## Cl4 Cu2 Pd1 (P-1, No. 2)
HSEsol results
formation energy: -0.63 eV/atom

## Br6 Cs1 Ge2 Tl1 (R3m, No. 160)
HSEsol results
formation energy: -0.94 eV/atom

## K2 O3 Pb1 (C2/m, No. 12)
r2SCAN results
formation energy: -1.40 eV/atom

## Ba2 Eu1 O3 (Cmcm, No. 63)
r²SCAN+rVV10 results
formation energy: -2.87 eV/atom

## Cl3 Cr1 Cs1 (C2/c, No. 15)
r²SCAN+U+rVV10 results
formation energy: -1.80 eV/atom

## Li2MgTiO4 (I-4)
r2SCAN results
formation energy: -2.81 eV/atom

## Ge1 S2 Sr1 (P21/c, No. 14)
r²SCAN+rVV10 results
formation energy: -1.40 eV/atom

## As1 In3 Sb2 (Imm2, No. 44)
PBE+D3 results
formation energy: -0.16 eV/atom